First-principles data

At the r²SCAN level, Sc2TaRu3 [#123] shows an unscreened Drude plasma energy of 5.00 eV, a minimum unscreened plasma energy over polarizations of 4.36 eV, a lowest bulk plasmon energy of 11.76 eV, a solar absorptance αs (opaque) of 46 %, a visible light transmission (VLT) through a 10 nm film of 21 % and a width of the hyperbolic frequency range of 0.00 eV.

According to r2SCAN+rVV10, Ac2CoSi [#194] has a calculated energy band gap of 0.00 eV.

At the r²SCAN level, LaScZn2 [#123] shows a rigidity modulus of 27.9 GPa, a Young's modulus of 72.8 GPa, a ν of 0.31, a theoretical density of 5.90 g/cc, a bulk modulus of 62.0 GPa and a universal anisotropic index of 2.1.

According to r2SCAN+rVV10, an Al (110)/KO (111) junction has a minimum atom–atom distance between film and substrate of 3.36 Å and a dipole-induced potential shift at the interface of 2.29 eV.

At the r2SCAN+rVV10 level, a-In–As–Se (17 at.% In, 29 at.% As and 54 at.% Se) (remark: a learned potential made the glass; this method failed its lab check; its conductivities tend to be low) shows an Allen-Feldman thermal conductivity at 100 K of 0.148 W/mK, an Allen-Feldman thermal conductivity at 150 K of 0.158 W/mK, an Allen-Feldman thermal conductivity at 200 K of 0.162 W/mK, an Allen-Feldman thermal conductivity at 250 K of 0.165 W/mK, an Allen-Feldman thermal conductivity at 400 K of 0.167 W/mK and an Allen-Feldman thermal conductivity at 500 K of 0.168 W/mK.

At the r2SCAN+rVV10 level, LiCdAsS4 [#82] shows a Cd 4d PDOS per atom integrated over occupied states of 10, an occupied Cd 4d band center relative to the valence band maximum of -7.47 eV, an As 4s PDOS per atom integrated over occupied states of 1.4, an occupied As 4s band center relative to the valence band maximum of -12.87 eV, an As 4p PDOS per atom integrated over occupied states of 2.7 and a S 3p PDOS per atom integrated over occupied states of 4.8.

At the r²SCAN level, Ba3Rh2Sn4 [#12] shows a rigidity modulus of 20.0 GPa, a Young's modulus of 52.2 GPa, a ν of 0.30, a theoretical density of 6.69 g/cc, a bulk modulus of 41.2 GPa and a universal anisotropic index of 1.7.

According to r²SCAN, ZrTiNi2Ge4 [P4mm] has a local magnetic moment on Zr of 0.06 μ_B, a local magnetic moment on Ti of 0.18 μ_B and a local magnetic moment on Ni of 0.46 μ_B.

At the r2SCAN shifted to the HSE06 gap level, CuCrZrS4 [#8] shows a static refractive index n(0) of 3.04, an optical permittivity ε_opt of 9.23, an index of refraction at 589 nm of 3.68, a long-wavelength refractive-index anisotropy of 0.221, an optical anisotropy Δn (589 nm) of 0.231 and a direct absorption onset at α = 1 μm⁻¹ of 1.69 eV.

According to r²SCAN, CaAl3Ge [#107] has a plasma energy ħω_p of 5.47 eV, a root mean square (RMS) electron velocity on the Fermi surface of 6.91 ×10⁵ m/s, a product of electrical resistivity ρ and carrier mean free path λ of 12.5 ×10⁻¹⁶ Ω m², a smallest intraband plasma frequency of 4.46 eV, an ωp,max of 5.91 eV and a ρ × λ (best axis) of 11.5 ×10⁻¹⁶ Ω m².

At the vdW-DF-cx level, orthorhombic diantimony triselenide [#62] shows a longitudinal elastic wave velocity of 2.94 km s⁻¹, a shear wave velocity of 1.62 km s⁻¹ and a θD of 176 K. As measured, it has a Debye temperature of 240 K (orthorhombic).

At the the study of a defect (r2SCAN, against HSE06's band edges) level, an interstitial Ni atom in wurtzite-stannite Cu2HgGeS4 [#31] shows a defect formation energy for a midgap Fermi level, minimized over the allowed atomic chemical potentials of 1.66 eV and a formation energy of the interstitial with the Fermi level at midgap, referenced to the pure element of 1.13 eV.